DFT results

formula  symmetry  case  theory  remark  surface energy γ [J/m2]
LiMg6AlO8  Fm-3m  (110) surface  r2SCAN+rVV10  -  2.58
Ti3Mo3Al2  R32  (10-10) surface, 6.1 Å film  HISS  doubtful: it includes the strain energy of another functional's geometry  2.50
Ta2NbCN2  P3m1  (11-20) surface, 4.4 Å film  DFT (PBEsol)  -  3.27
FeTa₂S₆ (0 1 0)  Cm  ISPIN = 1  r2SCAN+rVV10  -  1.26
Ti₆In₂Al₂N₃ (0001)  R-3m  -  r2SCAN meta-GGA  -  0.44
Mn₅Ge₂ (1 1 0)  Ibam  Mn-terminated, with Ge beneath  r2SCAN meta-GGA  -  1.27
WC-type VN  P-6m2  (21-30) surface  r2SCAN meta-GGA  -  3.62
hexagonal perovskite Ba₃NiIr₂O₉ (10-10)  -  terminated by half a layer of Ba₂Ni₂, with O beneath  r2SCAN meta-GGA  -  0.75
BiScSe₃ (1 0 -2)  P2₁/m  Se-terminated, with Se and Sc beneath  r2SCAN+rVV10  -  0.45
ScHf₄N₄ (1 0 0)  I4/m  -  r2SCAN meta-GGA  -  2.05
TaCu₃ (1 0 2)  P4/mmm  -  r2SCAN meta-GGA  -  1.97
Na₃Ca₂TaO₆ (1 0 3)  Fddd  -  r2SCAN meta-GGA  -  0.80
Tl₂ThTe₃ (0 0 1)  C2/m  -  r2SCAN+rVV10  -  0.30
Ag₈Cd₃Ge₄WTe₁₂Se₄ (2 0 -1)  Cm  -  r2SCAN+rVV10  perhaps lowered by a distortion  0.34
Co₃Pt₅ (1 0 4)  P4/mmm  Co₃Pt₅-terminated, with Co₃Pt₅ beneath  r2SCAN meta-GGA  -  1.81
SrAu3Si2  C2/m  (100) surface, 7.3 Å film  HISS  doubtful: it includes the strain energy of another functional's geometry  0.82
Sr₅Zr₃F₂₂ (0 1 0)  P2₁2₁2  terminated by F (out of 4 F), with SrZrF, 3 F (out of 4 F), 5 F, F, Sr₃Zr, F, 5 F, 4 F, SrZrF, SrZrF, 4 F and 5 F beneath  r2SCAN meta-GGA  -  0.61
UNi₄Pt (2 1 1)  F-43m  -  r2SCAN meta-GGA  -  2.27
Ni₇PdSi₈ (0 1 1)  P-1  ISPIN = 1  r2SCAN meta-GGA  -  1.78
ZrCuSn₂ (1 1 2)  P4/nmm  -  r2SCAN meta-GGA  -  1.08
Mg2CdGa2Sb2Se3  Imm2  (100) surface  r2SCAN meta-GGA  -  0.52
Y₂Pd₄Zn₃ (1 3 2)  Cmce  -  r2SCAN meta-GGA  -  1.41
CdBe₂Se₃ (3 1 0)  Cmc2₁  -  r2SCAN+rVV10  -  0.56
Ba₂MgBi₂ (1 0 0)  Cmc2₁  Ba₂MgBi₂-terminated, with Ba₂MgBi₂ beneath  r2SCAN+rVV10  -  0.77
Cs₁₂Li₅AuTa₆O₂₄ (1 0 0)  Cm  -  r2SCAN meta-GGA  -  0.16
zeta-Nb₂O₅ (1 1 1)  -  -  r2SCAN meta-GGA  -  0.78
HfNbMn₄ (11-20)  P6₃mc  -  r2SCAN meta-GGA  -  2.19
Ti₃TaN (1 1 0)  Pm-3m  terminated by half a layer of Ti, with TiTaN beneath  r2SCAN meta-GGA  -  2.89
Ni2AlP  P21/c  (010) surface, 5.4 Å film  HSE06 hybrid DFT  doubtful: it includes the strain energy of another functional's geometry  1.51
Ag₄Zn (1 0 0)  C2/m  9.5-Å-thick slab  HSE06 hybrid DFT  doubtful: it includes the strain energy of another functional's geometry  0.95
Ba₂AuBi (1 1 0)  Fm-3m  -  r2SCAN+rVV10  -  0.60
Nb₂NiP (0 1 2)  P2₁/m  ISPIN = 1  r2SCAN meta-GGA  -  2.15